Crystal; Space group; Method; Remark; Isotropically averaged electron mobility μ_e at room temperature [cm² V⁻¹ s⁻¹]; Mobility of electrons within the basal plane at room temperature [cm² V⁻¹ s⁻¹]; c-axis electron mobility at room temperature [cm² V⁻¹ s⁻¹]; Average electron mobility in the strained plane at room temperature [cm² V⁻¹ s⁻¹]; μ_n (300 K, normal to strain plane) [cm² V⁻¹ s⁻¹]; Directionally averaged hole mobility at room temperature [cm² V⁻¹ s⁻¹]
ordered Sn0.25Si0.25Ge0.5; P-4m2, No. 115; PBEsol on HSE06 bands with spin–orbit coupling; -; 3220; 2932; 3796; 2932; 3796; 3155
ordered Mg0.5Zn0.5Te; R3m, No. 160; PBEsol on HSE06 bands with spin–orbit coupling; doubtful; 673.8; 732.0; 557.2; 732.0; 557.2; 65.62